- L21 ScPt2Sn: r²SCAN hyperbolic bandwidth 0.00 eV, chroma C* 24, perceptual lightness L* 73, CIE a* 16, b* color value (+ yellow, − blue) 18, smallest principal value of ħω_p 5.91 eV
- tetragonal Mg3Pt3Ge2Sb (space group I-4m2, #119): r²SCAN hyperbolic bandwidth 0.00 eV, chroma C* 51, perceptual lightness L* 86, CIE a* -4, b* color value (+ yellow, − blue) 51, smallest principal value of ħω_p 5.29 eV